CuPt8 in #139 by EAM (force field) => cell volume 261.9 Å³, number of formula units Z 2, volume per atom 14.55 Å³
Nb3TaB4 in #8 by GGA-PBEsol => unit-cell volume 179.0 Å³, number of atoms in the cell 16
MoCrI6 in #146 by r2SCAN+rVV10 => unit cell volume (hexagonal axes, Z = 3) 838.8 Å³
Ni6CuNb in #65 by BEEF-vdW => unit cell volume (Z = 2) 191.5 Å³
PtMnGe in #131 by MACE-MPA-0 (machine-learned potential) => conventional cell volume 108.6 Å³, number of formula units Z 2
SnO2 in Fddd by PET-OMAD-S (machine-learned potential) => unit cell volume (Z = 8) 329.4 Å³, volume per atom 13.72 Å³
Re3Bi2O12 in #123 by r²SCAN => unit cell volume 444.7 Å³, number of formula units Z 2
Cu2Ni in #225 by GGA-PBEsol => unit cell volume (Z = 4) 155.8 Å³
PbGeTe3 in #162 by optB86b-vdW => unit cell volume 324.9 Å³, number of atoms in the cell 10
Cu2PtSr2 in #71 by r²SCAN => volume of the unit cell 224.2 Å³, number of atoms in the cell 10, volume per atom 22.42 Å³
Ni2TaMg in #123 by PET-OMat-S (machine-learned potential) => unit cell volume 59.98 Å³, number of formula units Z 1
Pb2Sr3O7 in #63 by r²SCAN => volume of the conventional unit cell 752.7 Å³, number of atoms in the cell 48